Calculated properties

CuNiFeF6 [P42nm] was studied in r2SCAN+U, where its m(Cu) equals 0.68 μB, its m(Ni) equals -1.73 μB and its m(Fe) equals 3.56 μB.
Within r2SCAN+rVV10, InSb2Se [P-1, no. 2] is found to have a cell volume per atom of 32.8 Å^3/atom.
Within HSE, LiHC2O2 [P-1, no. 2] is found to have a calculated Eg of 4.60 eV.
Within DD-RSH-CAM, a Sb atom occupying a S lattice site in cubic SZn is found to have an E_ZPL (electron capture, initial charge 0) of 2.23 eV, a Franck–Condon shift for electron capture at charge 0 of 0.51 eV, a mean phonon energy of the q → q − 1 electron-capture transition with q = 0 of 29 meV, a lower limit on the Huang–Rhys factor for electron capture by a center of charge 0 of 17.4, a classical energy barrier to non-radiative electron capture by the defect in charge state 0 of 1.45 eV and a vertical emission energy for radiative electron capture by the 0 state of 1.72 eV.
Within r²SCAN, Ba3Mg2In4 [C2/m] is found to have a K0 of 29 GPa.
SrMgUO5 [C2/c] was studied in r2SCAN shifted to the HSE06 gap + spin-orbit coupling, where its refractive index at 589 nm at 9° to the c axis equals 1.89, its refractive index n along [010] at λ = 589 nm equals 1.91 and its refractive index n for 589 nm light polarised nearly normal to the b–c plane equals 1.93.
pyrite-type GeN2 was studied in r²SCAN, where its low-frequency dielectric constant equals 14.8.
the hexagonal Cr2AlC(0001)/cubic MgAl2O4(111) interface was studied in r2SCAN+rVV10 (remark: this method failed a lab check: work of separation), where its work of separation W_sep equals 2.91 J/m^2.
Within r²SCAN, Ba2RhGa7 [P-4m2] is found to have a density of electronic states at εF of 0.32 per eV per atom.
Within r²SCAN, AgC4Mg3O12 [C2, no. 5] is found to have an elastic tensor component C11 of 151 GPa, an elastic tensor component C12 of 83.7 GPa, an elastic tensor component C13 of 83.1 GPa, an elastic tensor component C22 of 221 GPa, an elastic tensor component C23 of 50.0 GPa and an elastic tensor component C33 of 184 GPa.
BiPZr2 [R3m, no. 160] was studied in r²SCAN, where its solar absorptance αs (opaque) equals 46 %, its visible light transmittance of a 10 nm film equals 22 %, its hyperbolic bandwidth equals 0.00 eV and its average interband dielectric loss factor ε″ over the 800–2500 nm band equals 39.
Within r²SCAN, MgAl2GeO6 [P21/c] is found to have a cell volume per atom of 10.0 Å^3/atom.
Within r2SCAN+rVV10, CrTeS4 [P2/m] is found to have a volume scaling exponent of the magnetic moment of 0.34 and an incompressibility K of 26.9 GPa.
Within r2SCAN + spin-orbit coupling, CrCu2Te4 [P-42m, no. 111] is found to have a magnetocrystalline anisotropy K of 3.45 MJ/m³ and an anisotropy energy E_ani of 4.0 meV per magnetic atom.
Within SevenNet-l3i5 (machine-learned potential), Li2SrCrO4 [I-42m] is found to have an elastic stiffness constant C44 of 35.31 GPa, a Poisson's ratio (Hill) of 0.302, a longitudinal sound velocity vl (polycrystalline) of 5.700 km s⁻¹, a transverse elastic wave velocity in the polycrystal of 3.037 km s⁻¹ and a θD from elastic constants of 439.3 K.
Within r2SCAN+rVV10, Bi3SnY4 [Pm-3m, no. 221] is found to have an optical reflectivity R at 450 nm of 37 %, an optical reflectivity R at 550 nm of 34 %, an optical reflectivity R at 633 nm of 35 % and an optical reflectivity R at 650 nm of 35 %.
Within r²SCAN, the (212) surface of YWN2 [Pnma] is found to have a workfunction of 3.48 eV.
Ce3LaN6Pr2 [C2/m, no. 12] was studied in r²SCAN, where its total magnetic moment without the Pr 4f contribution equals 0.00 μB per formula unit.
Within r²SCAN, K3Ba2CeO6 [C2/m] is found to have a formation energy of -2.38 eV atom⁻¹.
Within r²SCAN, monoclinic Pt3Si is found to have a real part of the dielectric function at 633 nm of 4.9 and an ε2 at 633 nm of 29.
Within r2SCAN+rVV10 with dielectric-dependent hybrid r2SCAN band edges, the tetragonal MgGeP2(101)/tetragonal AgGaSe2(101) heterojunction, coincidence cell 3 (remark: this method missed its lab check) is found to have a band offset CBM(MgGeP2) − CBM(AgGaSe2) of 0.59 eV.
Within r²SCAN, a Nb atom occupying a Fe lattice site (next to 2 Fe and 6 Si) in Fe2Si [P-3m1, no. 164] (1 out of 24) (remark: doubtful) is found to have a density of states N(E) averaged over approximately EF ± 0.4 eV of 0.570 states/eV per atom, a spin polarization P close to the Fermi level of -5.41 %, a M_tot per cell of 34.9 μB and a largest atomic spin magnetic moment of 2.796 μB.
Within r²SCAN, La4PdAu [P4/mcc] is found to have a Fermi-level density of states g(EF) in the presence of SOC of 0.67 per eV per atom.
Within r²SCAN, F6Na2SbTl [R3, no. 146] is found to have an E_hull of 39 meV atom⁻¹, a cohesive energy Ec of 3.77 eV atom⁻¹, a calculated density of 4.93 g/cc and a SOC-corrected formation energy of -2.536 eV atom⁻¹.
Within MACE-MPA-0 (machine-learned potential), La3MgRu [Pm-3m, no. 221] (remark: without LO-TO splitting) is found to have a maximum zone-center phonon frequency (no LO-TO splitting) of 130 cm⁻¹.
Within r²SCAN, Ag6Mg2Sn [C2/m, no. 12] is found to have an avg. Bader charge (Mg) of 1.58 e, an avg. Bader charge (Ag) of -0.46 e and an avg. Bader charge (Sn) of -0.40 e.
S2Ti [P6_3/mmc, no. 194] was studied in HSE06+D3(BJ) (remark: doubtful: it includes the strain energy of another functional's geometry), where its formation energy equals -1.39 eV atom⁻¹. Experimentally, S2Ti (α, P-3m1) has a formation enthalpy of -97.3 kcal/mol (298 K).
Hf3S2Se6V [Cm, no. 8] was studied in PBEsol+DMFT, where its largest local d moment surviving at long times in the paramagnet equals 1.262 μB and its largest instantaneous d-shell magnetic moment equals 2.008 μB.
HfScZn3 [Cmcm, no. 63] was studied in r²SCAN, where its Fermi-level density of states g(EF) in the presence of SOC equals 0.75 per eV per atom and its E_coh with spin-orbit coupling equals 3.22 eV atom⁻¹.
Within r²SCAN, YPS [Pnma] is found to have an optical permittivity ε_opt of 10.7, an ionic dielectric constant of 7.26, a n of 3.27, a birefringence of 0.426, a below-bandgap Fresnel reflectance of 0.283 and an electronic part of the polarisability (αel) of 11.0 Å³ per formula unit.
CeCoF6Rb [Imma, no. 74] was studied in r2SCAN+U, where its E_hull equals 85 meV atom⁻¹ and its calculated density equals 4.43 g/cc.
AgAuF8Na2 [Fmmm, no. 69] was studied in r²SCAN, where its orientationally averaged electronic relative permittivity εr,∞ equals 2.577 and its polarization-averaged long-wavelength refractive index equals 1.605.